Calculated properties

Ga<sub>2</sub>NAs (space group R3m, no. 160)
functional: r²SCAN
unit cell volume (hexagonal axes, Z = 3): 201.3 Å³